Computed values

According to GFN1-xTB (tight binding), Ag2ICl in P4/mmm, tetragonal (remark: doubtful: the cell and its end members may not have kept one structure) has an energy of mixing from AgCl and AgI in the Fm-3m structure of -19.82 meV/atom.